Calculated properties

DFT (PBE) gives tetragonal Hf1 Ni1 O6 Ta1 (P42nm) a unit cell volume (Z = 2) of 208.6 Å³.

r2SCAN+rVV10 predicts that tetragonal Cs2 H4 Mg1 (I4/mmm) has a unit cell volume of 264.2 Å³ and a number of formula units Z of 2.